First-principles data

tetragonal Zr3Zn2Al (space group P4/mmm) / DFT-r2SCAN / bulk modulus 109 GPa
cubic PaPt5 (space group F-43m) / DFT-r2SCAN (remark: metallic, and in good metals electrons carry most of the heat) / K/G 2.57 / longitudinal wave velocity 4.35 km s⁻¹ / transverse sound velocity 2.20 km s⁻¹ / Debye velocity 2.47 km s⁻¹ / θD 284 K / minimum lattice contribution to the thermal conductivity 0.73 W/m·K
trigonal Sc3VP4 (space group P3m1) / RPA@r2SCAN (remark: doubtful: it includes the strain energy of another functional's geometry) / formation enthalpy -1.30 eV atom⁻¹
orthorhombic TaOSCl7 (space group Pnma) / r2SCAN+rVV10 / average Ta Bader charge 2.64 e / average O Bader charge -1.31 e / average S Bader charge 1.70 e / average Cl Bader charge -0.43 e
Rh2O3(II)-type In2O3, -1.5% [010] uniaxial strain / DFT-r2SCAN / static dielectric constant ε0 13.5
cadmium selenide (000-1)–V3B2 interface / r2SCAN with HSE06 band edges (remark: this method failed its lab check) / barrier height ΦBn -0.09 eV / barrier height ΦBp 1.51 eV
tetragonal CaSn4Te5 (space group I4/mmm) / r2SCAN+rVV10 / r2SCAN-BTE phonon thermal conductivity at 300 K, maximised over all directions 1.73 W/m·K
monoclinic BaSc(BO3)2 (space group C2/c) / DFT-r2SCAN / Vzz at the Ba nucleus 6.30 ×10²¹ V/m² / Ba-site field-gradient asymmetry parameter 0.15 / magnitude of e²qQ/h at the Ba site 36.0 MHz / highest-frequency Ba NQR line 18.1 MHz / Vzz at the Sc nucleus -2.37 ×10²¹ V/m² / Sc-site field-gradient asymmetry parameter 0.47
rhombohedral Hg2Zn3Se5 (space group R3m) / SevenNet-0 (machine-learned potential) / lowest zone-center optical phonon frequency (negative if imaginary) 17.31 1/cm
LaCrO4(OH) (space group P21/c) / DFT-HSE06 / calculated direct band gap 4.16 eV / calculated band-gap energy (incl. SOC) 3.93 eV
monoclinic Au2N2C2SO (space group Pm) / r2SCAN+D3(BJ) / lowest zone-center optical phonon frequency (negative if imaginary) 38.06 1/cm
rhombohedral NaYS2 (space group R-3m) / DFT-r2SCAN / centroid of the Na-projected phonon DOS 150 1/cm / centroid of the Y-projected phonon DOS 150 1/cm / centroid of the S-projected phonon DOS 224 1/cm
Ba8IrAu3 (space group C222) / DFT-r2SCAN / density of states at the Fermi level 0.55 per eV per atom
K3Yb(BO3)2 (space group Pnnm) / r2SCAN shifted to the HSE06 gap / absorption threshold for vertical transitions at α = 1 μm⁻¹ 4.23 eV / calculated offset of the absorption onset above the band gap 0.04 eV / absorption threshold for vertical transitions at α = 10 μm⁻¹ 5.48 eV / α at 589 nm (direct transitions only) 0.00 per μm / ideal solar cell efficiency η (thickness L = 0.5 μm, direct absorption) 0.0 %
Ba3MgGeN4 (space group Pnna) / DFT-r2SCAN / elastic constant C44 22.8 GPa / elastic constant C55 26.7 GPa / elastic constant C66 28.4 GPa
tetragonal TiFePt2 (space group P4/mmm) / PBEsol+DMFT / largest paramagnetic-state d-shell local moment at long times 1.807 μ_B / largest unscreened (instantaneous) d-shell local moment 2.363 μ_B